NbMo7 (P4/mmm, no. 123)
functional: DFT (PBEsol)
conventional cell volume: 124.5 Å³
number of formula units Z: 1

Ti2Pd2Ni2InAl (P-4m2, no. 115)
functional: BEEF-vdW
unit-cell volume (8 atoms): 120.7 Å³